Computed values

According to r²SCAN+rVV10, rhombohedral LaOF has a cell volume V (hexagonal axes) of 284.0 Å³ and a number of atoms in the cell of 18.
According to hybrid DFT (HSE06), Na₂Cu₈Se₅ (P3m1, no. 156) has a unit cell volume of 275.9 Å³ and a number of atoms in the cell of 15.
At the r²SCAN+rVV10 level, MgZnInBr₅ (C2/c, no. 15) shows a unit cell volume of 947.5 Å³ and a number of formula units Z of 4.
At the SevenNet-0 (machine-learned potential) level, MgTi₂C (R3m, no. 160) shows a cell volume V (hexagonal axes) of 184.8 Å³ and a number of atoms in the cell of 12.
According to DFT (r2SCAN), Ni₃AlB (Pm3̄m, no. 221) has a unit cell volume (Z = 1) of 53.60 Å³.
At the DFT-PBEsol level, PbGe₅ (P2₁, no. 4) shows a conventional cell volume (Z = 2) of 271.4 Å³.
According to DFT (r2SCAN), CaPt₃ (Pm3̄m, no. 221) has a unit cell volume of 67.32 Å³ and a number of formula units Z of 1.
At the rVV10 level, ZrIBr (Cm, no. 8) shows a cell volume V (Z = 4) of 362.7 Å³ and a volume per atom of 30.22 Å³.